{"formula": "tetragonal CaCo₂SiP", "sg": "I4mm", "xc": "BEEF-vdW", "cell volume (10 atoms) [Å³]": 144.7}
{"formula": "antifluorite Na2Se", "sg": "Fm-3m", "xc": "DFT (PBE)", "volume of the unit cell (Z = 4) [Å³]": 321.3, "volume per atom [Å³]": 26.77}